Calculated properties

PbCrO(BO3) in Pnma, No. 62, (1 0 1) surface, B-terminated, with Pb beneath
functional: r2SCAN+U
displacement of surface boron atoms away from the middle of the slab: -0.52 angstrom

Hf3VC4 in I4/mmm, on the lattice of Hf3TaC4
functional: r²SCAN
average nearest-neighbor distance ⟨d_NN⟩: 2.276 angstrom
average V-site bond length (6 nearest neighbors): 2.280 angstrom

LaCo2Al2B in P4/mmm, No. 123
functional: r²SCAN
saturation magnetic polarisation J_s: 0.20 T
spin polarization of the density of states at the Fermi level: 25 %

Ca3GaAs3 in Pnma, No. 62, H interstitial (H_i)
functional: r2SCAN+rVV10, against HSE06's band edges
position of the defect's donor level below E_CBM: 0.45 eV
acceptor ionisation energy (E_A − E_V): 0.56 eV
ionization energy of the deepest defect level, measured from the nearer band edge: 0.45 eV
formation energy of H_i⁺ at the VBM: 0.82 eV

La2Pd4InSi3 in P-4m2, No. 115, neutral La monovacancy (VLa), 30-atom cell
functional: r²SCAN
density of electronic states g(E) within roughly 0.4 eV on either side of the Fermi level: 0.517 states/eV per atom

Y4Ru3Ag in P4/mmm
functional: r²SCAN
free-carrier plasma frequency: 4.27 eV
Fermi velocity v_F (rms): 5.65 ×10⁵ m/s
resistivity–mean free path product (ρλ): 16.5 ×10⁻¹⁶ Ω m²
ω_p,min: 4.11 eV
ω_p,max: 4.57 eV
ρλ product along the best axis: 15.7 ×10⁻¹⁶ Ω m²

RhGe/InGaAs2(001)
functional: r2SCAN with HSE06 band edges
remark: this method failed a lab check: a barrier's change between two contacts on one III–V crystal; this method failed a lab check: a barrier's change between two nitrides or other such compounds on Si or Ge
Φ_Bn: 0.06 eV
Φ_Bp: 0.46 eV

Ba4NBr3 in Pmn21
functional: r2SCAN+rVV10
avg. Bader vol. (Ba): 34.6 Å³
avg. Bader vol. (N): 25.2 Å³
avg. Bader vol. (Br): 43.0 Å³

Y2Mn7B3 in P6/mmm, No. 191
functional: r²SCAN
magnetization M: 0.88 μB/atom

C10H12Br4N2Pb in C2/m, No. 12
functional: r2SCAN+rVV10
elastic stiffness C44: 4.2 GPa
elastic stiffness C55: 13.6 GPa
elastic stiffness C66: 5.3 GPa
elastic stiffness C15: -5.3 GPa
elastic stiffness C25: -5.2 GPa
elastic stiffness C35: -7.9 GPa

CaNi2Zn3 in P6/mmm, No. 191, Sn-for-Zn substitution (SnZn) (site 1 of 2), 11.1% Sn
functional: OFR2
density of electronic states g(E) within roughly 0.4 eV on either side of the Fermi level: 0.510 states/eV per atom

Sc6C2ON2 in C2/m
functional: r²SCAN
n(N 2p) per atom summed over filled states: 4.3
occupied N 2p band center relative to the Fermi level: -3.43 eV

SrMn2As2 in P-3m1, No. 164
functional: r²SCAN
calculated direct band gap: 1.36 eV

KGa3 in I-4m2, No. 119
functional: HSE06
calculated band gap: 0.56 eV

CsSnBiBr6 in P312, No. 149
functional: HSE06
calculated minimum direct energy gap: 3.376 eV

Rb2NaTlCl4 in P2/m
functional: HSE06
calculated direct band gap: 4.83 eV
calculated band gap including spin-orbit coupling: 4.51 eV
calculated lowest direct bandgap including spin-orbit interaction: 4.65 eV

Y2Rh3In in P-3m1, No. 164
functional: r²SCAN
shear modulus G: 46.3 GPa
modulus of elasticity in tension: 124 GPa
Poisson's coefficient ν: 0.34
theoretical density: 8.94 g/cc
hydrostatic bulk modulus: 131 GPa
A^U: 0.09

orthorhombic SiAs2, C-for-As substitution (CAs), site 4h at 0.05 0.89 0.5
functional: r2SCAN+rVV10 with HSE06 band edges
charge-state transition level (0/-1) referenced to the VBM: 0.31 eV
charge-state transition level (0/-1) under the CBM: 1.19 eV

Ca2YSbO6 in R3, No. 146
functional: r²SCAN
remark: signs depend on the cell's orientation
electrooptic constant r33: 2.32 pm/V
electrooptic constant r22: -0.57 pm/V
electrooptic constant r41: 0.15 pm/V
electrooptic constant r11: 0.13 pm/V
electrooptic constant r51: -0.12 pm/V
electrooptic constant r13: 0.03 pm/V

Sc2MnFeIr2Al2 in P-4m2, No. 115
functional: rVV10
remark: without LO-TO splitting
ω_max(Γ): 333 1/cm

trigonal InSiTe3(0001)/hexagonal MoTe2(0001)
functional: r2SCAN+rVV10
W_sep: 0.27 J/m^2
shortest nearest-neighbour distance across the interface: 3.83 angstrom
interface dipole potential: 0.02 eV

SrAl in Cmcm
functional: r²SCAN
imaginary part of the interband dielectric function at 0.5 eV: 23
imaginary part of the interband dielectric function at 0.75 eV: 17
imaginary part of the interband dielectric function at 1 eV: 19
imaginary part of the interband dielectric function at 1.25 eV: 22
imaginary part of the interband dielectric function at 1.5 eV: 15
imaginary part of the interband dielectric function at 2 eV: 11

Ni5In3 in Cmmm, No. 65
functional: r²SCAN
Fermi-level DOS projected onto Ni 3d orbitals (per eV per Ni atom): 0.73
Fermi-level DOS projected onto In 5s orbitals (per eV per In atom): 0.040
Fermi-level DOS projected onto In 5p orbitals (per eV per In atom): 0.29

PdPtAu6 in P4/mmm, No. 123
functional: r²SCAN
imaginary part of the interband dielectric function at 3 eV: 12
imaginary part of the interband dielectric function at 5 eV: 5.2